## Li3BaFeN3 in R-3
r²SCAN results
energy separation to the next valence band of the same spin: 0.01 eV

## ordered MgAu$_2$Se$_{2.5}$S$_{1.5}$ in No. 1
GGA-PBEsol results
v$_t$ (polycrystal): 1.796 km s⁻¹
Debye temperature (elastic): 218.7 K

## Cu2Al2Te3S in C2
r2SCAN+rVV10 shifted to the HSE06 gap results
theoretical absorption onset relative to the band gap: 0.25 eV
direct absorption onset at α = 10 μm⁻¹: 3.12 eV
coefficient of direct absorption for 589 nm light: 0.22 per μm
ideal solar cell efficiency for a 0.5 μm thick absorber with direct absorption only: 14.4 %

## FeRh$_3$ in No. 194, with the lattice vectors of NbRh$_3$
HSE results
electronic density of states near the Fermi level (within about 0.2 eV): 0.518 states/eV per atom
spin polarization near E$_F$: -13.28 %
largest local magnetic moment (spin contribution): 3.804 μ_B

## La4Y2O9 in C2/m
r²SCAN results
mean atomic volume: 15.5 Å³/atom

## CaLaMg$_2$In$_2$ in No. 164
r²SCAN results
indium electric field gradient (V$_{zz}$): 12.5 ×10²¹ V/m²
η$_Q$(In): 0.00
absolute value of eQV_zz/h at the indium nucleus: 234 MHz
highest-frequency In NQR line: 39.0 MHz

## CaSbNO$_2$ in No. 46, with the lattice vectors of SrSbNO$_2$
r²SCAN results
lowest q = 0 optical phonon frequency ν$_{opt}$ (minus sign if imaginary): -156.7 cm^-1

## Hf$_3$CO$_2$ in No. 71, (001) biaxial strain, ε = +2%
HSE results
electronic density of states near the Fermi level (within about 0.2 eV): 0.291 states/eV per atom
strain energy per atom: 10.35 meV per atom
avg. in-plane stress (+ = tension): 6.067 GPa

## MgHgZn$_4$Te$_6$ in No. 156
DD-r2SCANH results
theoretical minimum direct band gap: 1.458 eV

## Cu6AgSn in P-6m2
r²SCAN results
NN Cu–Cu separation: 2.54 Å
nearest-neighbour bond length d(Cu–Ag): 2.68 Å
nearest-neighbour bond length d(Cu–Sn): 2.68 Å

## SrCaMgAsP in No. 36
r2SCAN+rVV10 results
single-axis rms displacement u$_{rms}$ (Sr, 298 K): 0.108 Å
single-axis rms displacement u$_{rms}$ (Ca, 298 K): 0.099 Å
single-axis rms displacement u$_{rms}$ (Mg, 298 K): 0.097 Å
single-axis rms displacement u$_{rms}$ (As, 298 K): 0.088 Å
single-axis rms displacement u$_{rms}$ (P, 298 K): 0.099 Å

## MgWPt6 in P4/mmm
r²SCAN results
ħω_p: 2.72 eV
r.m.s. Fermi speed: 2.90 ×10⁵ m/s
figure of merit ρ$_{0λ}$: 22.4 ×10⁻¹⁶ Ω m²
plasma frequency along the direction where it is lowest: 2.22 eV
largest principal plasma frequency: 2.94 eV
product of bulk resistivity and mean free path (ρ$_{0λ}$) along the optimal axis: 18.5 ×10⁻¹⁶ Ω m²

## ordered ZnTe$_{0.5}$Se$_{0.5}$ in No. 160
r2SCAN with spin–orbit coupling results
remark: The undoped crystal's own electrons and holes change the coefficient by 10 μV/K or more up to 10¹⁸ per cm³ at 900 K, and the second set's often at heavier doping and lower temperature too. Those values hang on the gap, and on giving electrons and holes the same relaxation time. r2SCAN usually makes a gap too narrow. HSE06 gives these bands a gap of 1.26 eV
intrinsic a-axis conductivity normalised by the relaxation time τ at 600 K: 0.0011 ×10¹⁸ per Ω m s
intrinsic a-axis conductivity normalised by the relaxation time τ at 900 K: 0.027 ×10¹⁸ per Ω m s
intrinsic c-axis conductivity normalised by the relaxation time τ at 600 K: 0.00068 ×10¹⁸ per Ω m s
intrinsic c-axis conductivity normalised by the relaxation time τ at 900 K: 0.017 ×10¹⁸ per Ω m s

## BiTi deposited on a-Al$_2$O$_3$
r²SCAN results
remark: a learned potential made the glass
work function Φ of the detached electrode: 4.06 eV
unrelaxed W$_{ad}$: 0.487 J/m2

## Cu$_2$MgSiSe$_3$S in No. 8, S vacancy defect ($\mathrm{v_{S}}$)
r2SCAN with HSE06 band edges results
zero-phonon transition energy for electron capture by the q = +2 defect: 1.27 eV
lattice relaxation energy for electron capture by the +2 charge state: 0.23 eV
mean phonon energy ħω for electron capture at q = +2: 31 meV
HR factor S, lower limit (e⁻ capture, charge state +2): 7.2
classical electron capture barrier ΔE$_b$ (initial charge +2): 1.21 eV
free-to-bound emission peak (radiative electron capture, initial q = +2): 1.04 eV

## NaCu$_2$MnBr$_6$ in No. 15
r2SCAN+U+rVV10 results
Cu-3d N(E$_F$) per eV per Cu atom: 1.41
Mn-3d N(E$_F$) per eV per Mn atom: 0.17
Br-4p N(E$_F$) per eV per Br atom: 0.38

## PdAu6Zn8 in R-3
r²SCAN results
CIELAB lightness L*: 89
CIELAB a*: 1
CIELAB b*: 7
CIELAB chroma C*: 7

## Gd$_2$PuO$_6$ in No. 71
r2SCAN+U results
energy above the hull (EAH): 52 meV per atom
calculated density: 9.37 g/cc

## K$_3$Al$_2$Bi$_3$ in No. 63
r2SCAN+rVV10 results
energy above the hull (EAH): 0.0 meV per atom
cohesive energy: 2.63 eV/atom
calculated density: 4.63 g/cc
formation energy with SOC: -0.370 eV/atom

## Mo$_2$RuPd in No. 139
r²SCAN results
average Bader charge of Mo: 0.63 e
average Bader charge of Ru: -0.52 e
average Bader charge of Pd: -0.73 e

## zinc-blende GaSb in No. 216, Te-Te pair ($\mathrm{Te_{Sb}}$–$\mathrm{Te_{Sb}}$)
r²SCAN results
association energy (> 0 is attractive) for $\mathrm{Te_{Sb}}^{+1}$ + $\mathrm{Te_{Sb}}^{+1}$ → ($\mathrm{Te_{Sb}}$-$\mathrm{Te_{Sb}}$)$^{+2}$: -0.21 eV

## Mg$_2$Ir$_2$Si in No. 71
GGA-PBEsol results
formation enthalpy: -0.55 eV/atom

## Hg2ZnSe2S in Cmc21
r2SCAN+rVV10 results
calculated density: 7.16 g/cc
energy above the convex hull of competing phases: 57 meV per atom
cohesive energy: 2.38 eV/atom

## Zr4O5N2 in I4cm, electrons
HSE06 with spin–orbit coupling results
maximum S²σ/τ at 300 K: 3.7 ×10¹⁰ W/(m K² s)
maximum S²σ/τ at 600 K: 9.9 ×10¹⁰ W/(m K² s)
maximum S²σ/τ at 900 K: 16 ×10¹⁰ W/(m K² s)